{"compound": "RbGd2CuSe4", "space_group": "Cmcm", "method": "r²SCAN+rVV10", "rms displacement along one axis at 0 K (Rb) [Å]": 0.050, "rms displacement along one axis at 0 K (Gd) [Å]": 0.036, "rms displacement along one axis at 0 K (Cu) [Å]": 0.052, "rms displacement along one axis at 0 K (Se) [Å]": 0.043}
{"compound": "LaAsO3", "space_group": "P21/c", "method": "r²SCAN", "rms displacement along one axis at 0 K (La) [Å]": 0.034, "rms displacement along one axis at 0 K (As) [Å]": 0.037, "rms displacement along one axis at 0 K (O) [Å]": 0.062}
{"compound": "zinc selenate", "space_group": "Cmcm", "method": "r²SCAN", "rms displacement along one axis at 0 K (Zn) [Å]": 0.046, "rms displacement along one axis at 0 K (Se) [Å]": 0.035, "rms displacement along one axis at 0 K (O) [Å]": 0.059}
{"compound": "Sr2Mn(BO3)2", "space_group": "C2/m", "method": "r²SCAN+U", "rms displacement along one axis at 0 K (Sr) [Å]": 0.040, "rms displacement along one axis at 0 K (Mn) [Å]": 0.043, "rms displacement along one axis at 0 K (B) [Å]": 0.052, "rms displacement along one axis at 0 K (O) [Å]": 0.059}
{"compound": "Li3AlMo2O6(AsO4)2", "space_group": "P-1", "method": "r²SCAN", "rms displacement along one axis at 0 K (Li) [Å]": 0.104, "rms displacement along one axis at 0 K (Al) [Å]": 0.044, "rms displacement along one axis at 0 K (Mo) [Å]": 0.033, "rms displacement along one axis at 0 K (As) [Å]": 0.034, "rms displacement along one axis at 0 K (O) [Å]": 0.057}
{"compound": "defect chalcopyrite cadmium thiogallate", "space_group": "I-4", "method": "r²SCAN", "rms displacement along one axis at 0 K (Cd) [Å]": 0.045, "rms displacement along one axis at 0 K (Ga) [Å]": 0.044, "rms displacement along one axis at 0 K (S) [Å]": 0.053}
{"compound": "EuCuO2", "space_group": "R-3m", "method": "r²SCAN", "rms displacement along one axis at 0 K (Eu) [Å]": 0.034, "rms displacement along one axis at 0 K (Cu) [Å]": 0.051, "rms displacement along one axis at 0 K (O) [Å]": 0.057}
{"compound": "SrPtSb", "space_group": "P-6m2", "method": "r²SCAN+rVV10", "rms displacement along one axis at 0 K (Sr) [Å]": 0.046, "rms displacement along one axis at 0 K (Pt) [Å]": 0.036, "rms displacement along one axis at 0 K (Sb) [Å]": 0.039}
{"compound": "Ba2Zr6BCl17", "space_group": "I4/m", "method": "r²SCAN+rVV10", "rms displacement along one axis at 0 K (Ba) [Å]": 0.049, "rms displacement along one axis at 0 K (Zr) [Å]": 0.037, "rms displacement along one axis at 0 K (B) [Å]": 0.055, "rms displacement along one axis at 0 K (Cl) [Å]": 0.059}
{"compound": "BiAlRuO6", "space_group": "P42nm", "method": "r²SCAN", "rms displacement along one axis at 0 K (Bi) [Å]": 0.026, "rms displacement along one axis at 0 K (Al) [Å]": 0.044, "rms displacement along one axis at 0 K (Ru) [Å]": 0.028, "rms displacement along one axis at 0 K (O) [Å]": 0.053}
{"compound": "La3ONSe2", "space_group": "C2/m", "method": "r²SCAN", "rms displacement along one axis at 0 K (La) [Å]": 0.034, "rms displacement along one axis at 0 K (O) [Å]": 0.060, "rms displacement along one axis at 0 K (N) [Å]": 0.058, "rms displacement along one axis at 0 K (Se) [Å]": 0.046}
{"compound": "D011 nickel trialuminide", "method": "r²SCAN", "rms displacement along one axis at 0 K (Ni) [Å]": 0.040, "rms displacement along one axis at 0 K (Al) [Å]": 0.053}
{"compound": "barium zinc niobate", "space_group": "P-3m1", "method": "r²SCAN", "rms displacement along one axis at 0 K (Ba) [Å]": 0.036, "rms displacement along one axis at 0 K (Zn) [Å]": 0.043, "rms displacement along one axis at 0 K (Nb) [Å]": 0.031, "rms displacement along one axis at 0 K (O) [Å]": 0.059}
{"compound": "wurtzite magnesium selenide", "space_group": "P63mc", "method": "r²SCAN+rVV10", "rms displacement along one axis at 0 K (Mg) [Å]": 0.061, "rms displacement along one axis at 0 K (Se) [Å]": 0.047}
{"compound": "yttrium oxyfluoride", "space_group": "Pnma", "method": "r²SCAN", "rms displacement along one axis at 0 K (Y) [Å]": 0.034, "rms displacement along one axis at 0 K (O) [Å]": 0.054, "rms displacement along one axis at 0 K (F) [Å]": 0.058}
{"compound": "BaLaCuTe3", "space_group": "P21/m", "method": "r²SCAN+rVV10", "rms displacement along one axis at 0 K (Ba) [Å]": 0.042, "rms displacement along one axis at 0 K (La) [Å]": 0.038, "rms displacement along one axis at 0 K (Cu) [Å]": 0.065, "rms displacement along one axis at 0 K (Te) [Å]": 0.042}